* orthorhombic YGeO3 in Pnma, No. 62: r²SCAN cell volume (40 atoms) 567.2 Å³
* TaTiMn4Al2 in P4/mmm: r²SCAN (remark: doubtful) cell volume 115.6 Å³, number of atoms in the cell 8
* delafossite LaCuO2: r²SCAN+U cell volume (hexagonal axes, 12 atoms) 217.8 Å³, volume per atom 18.15 Å³
* ScPd5Si in P4/mmm: r²SCAN cell volume (Z = 1) 108.2 Å³, volume per atom 15.46 Å³